Simulation summary

* ZnBeSe2 in R3m, temperature: 300: Boltzmann equation in r2SCAN+rVV10 direction-averaged lattice thermal conductivity κ_L at 300 K from dispersion-corrected r2SCAN 23.3 W m⁻¹ K⁻¹, minimum principal component of κ_ph(300 K) from the BTE at the r²SCAN level 19.97 W m⁻¹ K⁻¹, anisotropy factor κ_lat(max)/κ_lat(min) at T = 300 K from the BTE with the r2SCAN meta-GGA 1.25, mean relative spectral width of the phonon modes at 300 K from Boltzmann transport theory at the r²SCAN level 0.66 %, off-diagonal fraction κ_OD/κ_L at 300 K (BTE, r2SCAN) 0.28 %